BaSnS3 (#62), interstitial tin by r²SCAN+rVV10 with HSE06 band edges (remark: further charges may be stable) => relaxation energy for hole capture in charge state 0 0.43 eV, emission linewidth at room temperature for hole capture by the 0 charge state 0.36 eV
RbYS2 (R-3m), interstitial Y by r²SCAN+rVV10 with HSE06 band edges (remark: further charges may be stable) => relaxation energy for hole capture in charge state +2 0.32 eV, average phonon energy for hole capture in charge state +2 32 meV, Huang–Rhys factor (lower bound) for hole capture in the +2 charge state 10.2
zinc-blende GeSi (#216), lanthanum-for-germanium substitution by r²SCAN with HSE06 band edges => relaxation energy for hole capture in charge state -1 0.25 eV, average phonon energy for hole capture in charge state -1 22 meV, classical hole capture barrier (q = -1) 0.11 eV, emission linewidth at room temperature for hole capture by the -1 charge state 0.27 eV